Calculated properties

## Sn2PuTlCl8 (P-1, triclinic)
r2SCAN+rVV10 results
conduction-band density-of-states effective mass: 9.7 m0
electron effective density of states (Nc) at 300 K: 7.5e+20 cm⁻³
CB1–CB2 separation within the CBM spin channel: 0.00 eV
energy offset to the CBM of the other spin channel: 1.36 eV
hole DOS effective mass: 19 m0
effective density of states in the valence band at 300 K: 2.1e+21 cm⁻³

## Na2CsSbBr6 (R3, rhombohedral)
r2SCAN shifted to the HSE06 gap + spin-orbit coupling results
ordinary refractive index at 589 nm: 2.06
n_c(589 nm): 2.05

## AlHg2KBr4 (P1, triclinic)
r2SCAN+rVV10 results
effective mass m_n* for electrons 7° away from the a axis: 0.39 m0
effective electron mass at 11° to the b* axis: 1.3 m0
effective mass of electrons at an angle of 26° to the normal of the ab plane: 2.5 m0

## (11-1) Cs3NaPt2(CN)8·3H2O surface (C2/c, monoclinic), N termination above N and C, from the bulk band edges
r2SCAN+rVV10 results
E_vac − E_VBM: 5.76 eV

## Cs2Cu2P6O18·8H2O (P-1, triclinic)
r2SCAN results
elastic constant C11: 57.1 GPa
elastic constant C12: 13.0 GPa
elastic constant C13: 18.6 GPa
elastic constant C22: 32.5 GPa
elastic constant C23: 17.6 GPa
elastic constant C33: 48.7 GPa

## Li4CrO5 (P-1)
HSE06 results
calculated minimum direct band gap: 2.57 eV

## ordered Cu2Hg0.5Zn0.5SiS4 (P-42m, tetragonal)
r2SCAN results
net magnetic moment μ: 0.00 Bohr magnetons per atom

## dolomite-type SrSn(BO3)2 (R-3)
DD-r2SCANH with spin-orbit coupling results
calculated bandgap: 7.73 eV